First-principles data

B20 RhSi (space group P213), electrons by HSE06 + spin-orbit coupling -> S (300 K, doping 1e+18 cm⁻³) 9 uV/K, S (300 K, doping 1e+19 cm⁻³) 9 uV/K, S (300 K, doping 1e+20 cm⁻³) 6 uV/K, S (300 K, doping 1e+21 cm⁻³) -20 uV/K
rhombohedral yttrium iodide (space group R-3, no. 148), conduction-band electrons by HSE06 + spin-orbit coupling -> S (300 K, doping 1e+18 cm⁻³) -702 uV/K, S (300 K, doping 1e+19 cm⁻³) -503 uV/K, S (300 K, doping 1e+20 cm⁻³) -305 uV/K, S (300 K, doping 1e+21 cm⁻³) -112 uV/K
orthorhombic lithium orthoniobate (space group Pmn2_1, no. 31), holes by HSE06 + spin-orbit coupling (remark: The holes are so heavy that they may hop rather than move in bands, which the calculation assumes) -> S (300 K, doping 1e+18 cm⁻³) 798 uV/K, S (300 K, doping 1e+19 cm⁻³) 600 uV/K, S (300 K, doping 1e+20 cm⁻³) 403 uV/K, S (300 K, doping 1e+21 cm⁻³) 215 uV/K
HZO (space group P-1, no. 2), conduction-band electrons by r2SCAN + spin-orbit coupling -> S (300 K, doping 1e+18 cm⁻³) -595 uV/K, S (300 K, doping 1e+19 cm⁻³) -398 uV/K, S (300 K, doping 1e+20 cm⁻³) -208 uV/K, S (300 K, doping 1e+21 cm⁻³) -70 uV/K
rhombohedral CaAl2O7B2 (space group R-3c, no. 167), holes by r2SCAN + spin-orbit coupling (remark: The holes are so heavy that they may hop rather than move in bands, which the calculation assumes) -> S (300 K, doping 1e+18 cm⁻³) 797 uV/K, S (300 K, doping 1e+19 cm⁻³) 599 uV/K, S (300 K, doping 1e+20 cm⁻³) 401 uV/K, S (300 K, doping 1e+21 cm⁻³) 208 uV/K
orthorhombic Ba5TeSe4 (space group Immm, no. 71), conduction-band electrons by HSE06 + spin-orbit coupling -> S (300 K, doping 1e+18 cm⁻³) -491 uV/K, S (300 K, doping 1e+19 cm⁻³) -296 uV/K, S (300 K, doping 1e+20 cm⁻³) -120 uV/K, S (300 K, doping 1e+21 cm⁻³) -33 uV/K
tetragonal thorium oxyselenide (space group P4/nmm, no. 129), conduction-band electrons by r2SCAN + spin-orbit coupling -> S (300 K, doping 1e+18 cm⁻³) -415 uV/K, S (300 K, doping 1e+19 cm⁻³) -224 uV/K, S (300 K, doping 1e+20 cm⁻³) -74 uV/K
orthorhombic AlMg14CuO16 (space group Pmmm, no. 47), conduction-band electrons by HSE06 + spin-orbit coupling -> S (300 K, doping 1e+18 cm⁻³) -362 uV/K, S (300 K, doping 1e+19 cm⁻³) -176 uV/K, S (300 K, doping 1e+20 cm⁻³) -51 uV/K
orthorhombic SnAlAgS4 (space group Imma, no. 74), conduction-band electrons by HSE06 + spin-orbit coupling -> S (300 K, doping 1e+18 cm⁻³) -306 uV/K, S (300 K, doping 1e+19 cm⁻³) -132 uV/K, S (300 K, doping 1e+20 cm⁻³) -36 uV/K
δ-potassium hexafluoroaluminate, holes by HSE06 + spin-orbit coupling (remark: The holes are so heavy that they may hop rather than move in bands, which the calculation assumes) -> S (300 K, doping 1e+18 cm⁻³) 849 uV/K, S (300 K, doping 1e+19 cm⁻³) 651 uV/K, S (300 K, doping 1e+20 cm⁻³) 452 uV/K, S (300 K, doping 1e+21 cm⁻³) 254 uV/K
inverse perovskite Sr3SbN, holes by HSE06 + spin-orbit coupling -> S (300 K, doping 1e+18 cm⁻³) 387 uV/K, S (300 K, doping 1e+19 cm⁻³) 199 uV/K, S (300 K, doping 1e+20 cm⁻³) 68 uV/K, S (300 K, doping 1e+21 cm⁻³) 30 uV/K
triclinic NH4Ge3O8B (space group P-1, no. 2), conduction-band electrons by r2SCAN + spin-orbit coupling -> S (300 K, doping 1e+18 cm⁻³) -403 uV/K, S (300 K, doping 1e+19 cm⁻³) -212 uV/K, S (300 K, doping 1e+20 cm⁻³) -68 uV/K
monoclinic PtMgY2O6 (space group P2_1/c, no. 14), holes by r2SCAN + spin-orbit coupling -> S (300 K, doping 1e+18 cm⁻³) 606 uV/K, S (300 K, doping 1e+19 cm⁻³) 408 uV/K, S (300 K, doping 1e+20 cm⁻³) 220 uV/K, S (300 K, doping 1e+21 cm⁻³) 86 uV/K
rhombohedral holmium oxyfluoride, conduction-band electrons by r2SCAN + spin-orbit coupling -> S (300 K, doping 1e+18 cm⁻³) -663 uV/K, S (300 K, doping 1e+19 cm⁻³) -465 uV/K, S (300 K, doping 1e+20 cm⁻³) -267 uV/K, S (300 K, doping 1e+21 cm⁻³) -80 uV/K
lithium niobate-type magnesium titanate, conduction-band electrons by HSE06 + spin-orbit coupling -> S (300 K, doping 1e+18 cm⁻³) -767 uV/K, S (300 K, doping 1e+19 cm⁻³) -569 uV/K, S (300 K, doping 1e+20 cm⁻³) -372 uV/K, S (300 K, doping 1e+21 cm⁻³) -182 uV/K
rhombohedral calcium stannate (space group R-3, no. 148), holes by r2SCAN + spin-orbit coupling -> S (300 K, doping 1e+18 cm⁻³) 826 uV/K, S (300 K, doping 1e+19 cm⁻³) 628 uV/K, S (300 K, doping 1e+20 cm⁻³) 429 uV/K, S (300 K, doping 1e+21 cm⁻³) 233 uV/K
triclinic Ti3MgLa2Sr2O12 (space group P1, no. 1), holes by r2SCAN + spin-orbit coupling -> S (300 K, doping 1e+18 cm⁻³) 661 uV/K, S (300 K, doping 1e+19 cm⁻³) 463 uV/K, S (300 K, doping 1e+20 cm⁻³) 268 uV/K, S (300 K, doping 1e+21 cm⁻³) 105 uV/K
Cu2HgGeTe2Se2 (space group C2), electrons by HSE06 + spin-orbit coupling -> S (300 K, doping 1e+18 cm⁻³) -164 uV/K, S (300 K, doping 1e+19 cm⁻³) -106 uV/K, S (300 K, doping 1e+20 cm⁻³) -49 uV/K
orthorhombic scandium tantalate (space group Pnc2, no. 30), conduction-band electrons by HSE06 + spin-orbit coupling -> S (300 K, doping 1e+18 cm⁻³) -568 uV/K, S (300 K, doping 1e+19 cm⁻³) -371 uV/K, S (300 K, doping 1e+20 cm⁻³) -185 uV/K, S (300 K, doping 1e+21 cm⁻³) -73 uV/K
monoclinic SnLi2Se3 (space group Cc, no. 9), holes by HSE06 + spin-orbit coupling -> S (300 K, doping 1e+18 cm⁻³) 494 uV/K, S (300 K, doping 1e+19 cm⁻³) 300 uV/K, S (300 K, doping 1e+20 cm⁻³) 132 uV/K, S (300 K, doping 1e+21 cm⁻³) 53 uV/K
tetragonal MgCu2SiS4 (space group I-42m, no. 121), holes by HSE06 + spin-orbit coupling -> S (300 K, doping 1e+18 cm⁻³) 574 uV/K, S (300 K, doping 1e+19 cm⁻³) 378 uV/K, S (300 K, doping 1e+20 cm⁻³) 199 uV/K, S (300 K, doping 1e+21 cm⁻³) 92 uV/K
tetragonal zinc titanium nitride (space group I-42d, no. 122), holes by r2SCAN + spin-orbit coupling -> S (300 K, doping 1e+18 cm⁻³) 620 uV/K, S (300 K, doping 1e+19 cm⁻³) 422 uV/K, S (300 K, doping 1e+20 cm⁻³) 233 uV/K, S (300 K, doping 1e+21 cm⁻³) 97 uV/K
sillimanite (Al2SiO5) (space group Pnma, no. 62), holes by HSE06 + spin-orbit coupling -> S (300 K, doping 1e+18 cm⁻³) 722 uV/K, S (300 K, doping 1e+19 cm⁻³) 524 uV/K, S (300 K, doping 1e+20 cm⁻³) 327 uV/K, S (300 K, doping 1e+21 cm⁻³) 142 uV/K
tetragonal Bi2Ba5OTe (space group P4/mmm, no. 123), conduction-band electrons by r2SCAN + spin-orbit coupling (remark: The undoped crystal's own electrons and holes change the coefficient by 10 μV/K or more up to 10¹⁹ per cm³ at 600 K and up to 10¹⁹ at 900 K, and the second set's often at heavier doping and lower temperature too. Those values, of which some even have their sign reversed, hang on the gap, and on giving electrons and holes the same relaxation time. r2SCAN usually makes a gap too narrow) -> S (300 K, doping 1e+18 cm⁻³) -322 uV/K, S (300 K, doping 1e+19 cm⁻³) -150 uV/K, S (300 K, doping 1e+20 cm⁻³) -53 uV/K, S (300 K, doping 1e+21 cm⁻³) -39 uV/K